Ti6InGe [Amm2] by DFT-r2SCAN → worst-axis resistivity scaling figure of merit ρ0 × λ 51.7 ×10⁻¹⁶ Ω m²
La₃Y₅S₈ [R3̄m, no. 166] by DFT-r2SCAN → worst-axis resistivity scaling figure of merit ρ0 × λ 13.3 ×10⁻¹⁶ Ω m²
Sr₃YPt₈ [R3m, no. 160] by DFT-r2SCAN → worst-axis resistivity scaling figure of merit ρ0 × λ 12.6 ×10⁻¹⁶ Ω m²
YAu2Si [Cmcm] by DFT-r2SCAN → worst-axis resistivity scaling figure of merit ρ0 × λ 30.1 ×10⁻¹⁶ Ω m²
Sc8CP3Se4 [R-3m] by DFT-r2SCAN → worst-axis resistivity scaling figure of merit ρ0 × λ 28.9 ×10⁻¹⁶ Ω m²
Sr₄Au₇Sn₉ [P4̄m2, no. 115] by DFT-r2SCAN → worst-axis resistivity scaling figure of merit ρ0 × λ 77.2 ×10⁻¹⁶ Ω m²
FeCo₂Ni₉ [P4/mmm, no. 123] by DFT-r2SCAN → worst-axis resistivity scaling figure of merit ρ0 × λ 8.55 ×10⁻¹⁶ Ω m², spin polarisation of the current 63 %
Nd4Rh4Ge3 [C2/c] by DFT-r2SCAN → worst-axis resistivity scaling figure of merit ρ0 × λ 45.2 ×10⁻¹⁶ Ω m²
Ba₅InBr₅ [C2/m, no. 12] by r²SCAN+rVV10 → worst-axis resistivity scaling figure of merit ρ0 × λ 181 ×10⁻¹⁶ Ω m²
BaGaAl [C2, no. 5] by DFT-r2SCAN → worst-axis resistivity scaling figure of merit ρ0 × λ 46.9 ×10⁻¹⁶ Ω m²
Mo₄ZnAlC₂ [P6̄m2, no. 187] by DFT-r2SCAN → worst-axis resistivity scaling figure of merit ρ0 × λ 37.4 ×10⁻¹⁶ Ω m²
NdIr₃B₂ [P6/mmm, no. 191] by DFT-r2SCAN → worst-axis resistivity scaling figure of merit ρ0 × λ 23.5 ×10⁻¹⁶ Ω m²
CuPdSe₄ [P2/c, no. 13] by DFT-r2SCAN → worst-axis resistivity scaling figure of merit ρ0 × λ 24.0 ×10⁻¹⁶ Ω m²
Ta₄Co₄Si₇ [I4/mmm, no. 139] by DFT-r2SCAN → worst-axis resistivity scaling figure of merit ρ0 × λ 25.6 ×10⁻¹⁶ Ω m²
MgMoNi₆ [P4/mmm, no. 123] by DFT-r2SCAN → worst-axis resistivity scaling figure of merit ρ0 × λ 46.5 ×10⁻¹⁶ Ω m²
Ti₄C₃Sb [P6₃/mmc, no. 194] by DFT-r2SCAN → worst-axis resistivity scaling figure of merit ρ0 × λ 36.6 ×10⁻¹⁶ Ω m²
Ti8CN2 [C2/m] by DFT-r2SCAN → worst-axis resistivity scaling figure of merit ρ0 × λ 28.7 ×10⁻¹⁶ Ω m²
Cs4AgAuF [P21/m] by DFT-r2SCAN → worst-axis resistivity scaling figure of merit ρ0 × λ 66.6 ×10⁻¹⁶ Ω m²
Nb₄WMn₅ [P4/mmm, no. 123] by DFT-r2SCAN → worst-axis resistivity scaling figure of merit ρ0 × λ 21.3 ×10⁻¹⁶ Ω m²
KOs₂O₈ [P1̄, no. 2] by r²SCAN+rVV10 → worst-axis resistivity scaling figure of merit ρ0 × λ 181 ×10⁻¹⁶ Ω m², spin polarisation of the current 100 %
CaYSc₂Se₄ [P2/m, no. 10] by DFT-r2SCAN → worst-axis resistivity scaling figure of merit ρ0 × λ 17.2 ×10⁻¹⁶ Ω m²
Mn2Fe2IrPtAl2 [P-4m2] by DFT-r2SCAN → worst-axis resistivity scaling figure of merit ρ0 × λ 36.5 ×10⁻¹⁶ Ω m², spin polarisation of the current 13 %
Hf₅Mn₄Pt [P4/mmm, no. 123] by DFT-r2SCAN → worst-axis resistivity scaling figure of merit ρ0 × λ 62.1 ×10⁻¹⁶ Ω m²
YZr₂Cu₄Si₄ [Immm, no. 71] by DFT-r2SCAN → worst-axis resistivity scaling figure of merit ρ0 × λ 30.1 ×10⁻¹⁶ Ω m²